FLi by r²SCAN0 => total spin moment per formula unit 0.00 μB
tetragonal CoPrSi (P4/nmm, tetragonal) by PBEsol+U (remark: other calculations of this phase find no net moment) => total spin moment per formula unit 2.31 μB